Calculated properties

HfZrO4 (Pc), Sc on Hf's site next to Ti on Hf's site, an ordered alloy by PBE0 (remark: the host may rearrange around Sc_Hf–Ti_Hf(+1)) => association energy (isolated defects minus complex) for Sc(Hf) (q = 0) + Ti(Hf) (q = +1) → (Sc(Hf)-Ti(Hf)) (q = +1) 0.10 eV
3C-SiC (F-43m), B on C's site next to a vacancy of Si by hybrid DFT (HSE06) (remark: B_C–v_Si(0) can rearrange into a lower defect; v_Si can rearrange into a lower defect) => association energy (isolated defects minus complex) for Fermi energy at mid-gap 1.48 eV, association energy (isolated defects minus complex) for neutral defects 1.93 eV
monoclinic ZrO2 (P21/c), Ta on Zr's site next to Y on Zr's site by hybrid DFT (HSE06) => association energy (isolated defects minus complex) for Ta(Zr) (q = +1) + Y(Zr) (q = 0) → (Ta(Zr)-Y(Zr)) (q = +1) 0.11 eV, association energy (isolated defects minus complex) for Ta(Zr) (q = +1) + Y(Zr) (q = -1) → (Ta(Zr)-Y(Zr)) (q = 0) 0.26 eV, association energy (isolated defects minus complex) for Ta(Zr) (q = 0) + Y(Zr) (q = -1) → (Ta(Zr)-Y(Zr)) (q = -1) 0.08 eV
GaN (gallium nitride), Ge on the Ga site complexed with Al on the Ga site by hybrid DFT (HSE06) => association energy (isolated defects minus complex) for Fermi energy at the valence band edge -0.01 eV, association energy (isolated defects minus complex) for Fermi energy at mid-gap -0.01 eV, association energy (isolated defects minus complex) for Fermi energy at the conduction band edge -0.01 eV, association energy (isolated defects minus complex) for neutral defects -0.01 eV